{"compound": "Ba3Er2Cu2PtO10", "space_group": "C2/m", "method": "r2SCAN meta-GGA", "u_rms(Ba) along a at 298 K [Å]": 0.074, "rms vibrational amplitude of Ba in the b direction at 298 K [Å]": 0.079, "298 K rms displacement ⟨u_c²⟩^(1/2) of barium atoms [Å]": 0.098, "u_rms(Er) along a at 298 K [Å]": 0.065, "rms vibrational amplitude of Er in the b direction at 298 K [Å]": 0.064, "298 K rms displacement ⟨u_c²⟩^(1/2) of erbium atoms [Å]": 0.064}
{"compound": "Ti3B4", "space_group": "Immm", "method": "r2SCAN meta-GGA", "u_rms(Ti) along a at 298 K [Å]": 0.049, "rms vibrational amplitude of Ti in the b direction at 298 K [Å]": 0.048, "298 K rms displacement ⟨u_c²⟩^(1/2) of titanium atoms [Å]": 0.047, "u_rms(B) along a at 298 K [Å]": 0.055, "rms vibrational amplitude of B in the b direction at 298 K [Å]": 0.062, "298 K rms displacement ⟨u_c²⟩^(1/2) of boron atoms [Å]": 0.059}
{"compound": "2H-YCuO2", "method": "r2SCAN meta-GGA", "298 K rms displacement ⟨u_c²⟩^(1/2) of yttrium atoms [Å]": 0.107, "rms thermal displacement of Y atoms normal to the c axis at 298 K [Å]": 0.067, "298 K rms displacement ⟨u_c²⟩^(1/2) of copper atoms [Å]": 0.074, "rms thermal displacement of Cu atoms normal to the c axis at 298 K [Å]": 0.129, "298 K rms displacement ⟨u_c²⟩^(1/2) of oxygen atoms [Å]": 0.079, "rms thermal displacement of O atoms normal to the c axis at 298 K [Å]": 0.089}
{"compound": "BaAg2", "space_group": "P6/mmm", "method": "r2SCAN meta-GGA", "298 K rms displacement ⟨u_c²⟩^(1/2) of barium atoms [Å]": 0.116, "rms thermal displacement of Ba atoms normal to the c axis at 298 K [Å]": 0.128, "298 K rms displacement ⟨u_c²⟩^(1/2) of silver atoms [Å]": 0.166, "rms thermal displacement of Ag atoms normal to the c axis at 298 K [Å]": 0.121}